Calculations on FeHfBr₆ (space group #15) with r²SCAN+U+rVV10 yield a paramagnetic Curie–Weiss temperature of -4.8 K.